With r²SCAN, we obtain for GaCu₂Ca (space group R3̄m, No. 166) a plasma frequency of 6.35 eV, a rms Fermi velocity of 8.90 ×10⁵ m/s, a resistivity times mean free path of 11.5 ×10⁻¹⁶ Ω m², a lowest plasma frequency of 3.53 eV, a highest plasma frequency of 7.36 eV and a resistivity times mean free path along best axis of 8.89 ×10⁻¹⁶ Ω m².